When Y₅Ru₂Zn (I4/mcm) is calculated with r²SCAN, the elastic tensor component C11 is 90.6 GPa, the elastic tensor component C12 is 52.8 GPa, the elastic tensor component C13 is 51.1 GPa, the elastic tensor component C33 is 64.1 GPa, the elastic tensor component C44 is 23.4 GPa and the elastic tensor component C66 is 29.0 GPa.